Calculated properties

MoO3 in P63
functional: r²SCAN
net moment: 0.00 μB/formula unit